| formula | space group | system | functional | result |
|---|---|---|---|---|
| HgZnSe2 | P-4m2, tetragonal | - | r²SCAN+rVV10 | bulk over shear modulus 3.20; longitudinal sound speed 3.51 km/s; transverse sound speed 1.65 km/s; mean sound speed 1.85 km/s; Debye temperature 188 K; minimum lattice thermal conductivity 0.44 W/(m K) |
| CrGe2 | Pnma, orthorhombic | (001)-oriented surface, 8.2 Å film | GGA-PBEsol | theoretical band gap 0.00 eV |
| CaBi2Ta2O9 | Cmc21 | holes | HSE06 with spin–orbit coupling | Seebeck coefficient at 600 K (doping 1e+18 per cm³) 811 μV/K; Seebeck coefficient at 600 K (doping 1e+19 per cm³) 613 μV/K; Seebeck coefficient at 600 K (doping 1e+20 per cm³) 415 μV/K; Seebeck coefficient at 600 K (doping 1e+21 per cm³) 221 μV/K |
| Sc4C3 | I-43d | Dy on Sc's site, in the growth that favours it most | r²SCAN with HSE06 band edges | formation energy with Fermi level at valence band top (charge 0) 0.42 eV |